formula; symmetry; system; theory; electronic specific-heat coefficient γ [mJ/(mol K²)]
RhCoCuAl3 (010); Amm2, No. 38; 6.2 Å film; PBEsol+DMFT; 8.076
TiIrCoAl; F-43m, No. 216; -; PBEsol+DMFT; 21.696
TaPtCoAl; P4mm, No. 99; -; PBEsol+DMFT; 6.768
FeAlGe; I4mm, No. 107; -; PBEsol+DMFT; 26.181
Ni3AgN; Pm-3m, No. 221; -3% biaxial strain in the (001) plane; PBEsol+DMFT; 25.465
Ti6Sn2O (0001); P-3m1, No. 164; 4.7 Å film; PBEsol+DMFT; 32.022
Mg3IrNi2In3; P-62m, No. 189; -; PBEsol+DMFT; 10.170
CaTi2Au3; P4/mmm, No. 123; -; PBEsol+DMFT; 34.206
ZrVW2; P4/mmm, No. 123; -; PBEsol+DMFT; 12.152
Fe2Hf3Si4; C2/m, No. 12; -; PBEsol+DMFT; 11.673
CoPdZrSi2; F222, No. 22; -; PBEsol+DMFT; 10.295
Fe2AlSi; Fm-3m; -; PBEsol+DMFT; 11.496
WRu4NiAl2; R-3m, No. 166; -2.4% biaxial strain in the (10-10) plane; PBEsol+DMFT; 15.584
D019 Fe3Ge; -; +2.4% uniaxial strain along [0001], other dimensions held; PBEsol+DMFT; 105.28
PbNiBiF; P4/nmm; +0.75% uniaxial strain along [001]; PBEsol+DMFT; 7.600
TiW3; P4/mmm, No. 123; -; PBEsol+DMFT; 6.728